r2SCAN+rVV10 run on MoSeTe (space group P-6m2) finished: in-plane (ab) electron effective mass = 0.47 m0
r2SCAN+rVV10 run on Pu2S2Se (space group Immm) finished: b-axis electron effective mass = 15 m0, me*[001] = 23 m0, electron effective mass along a = 23 m0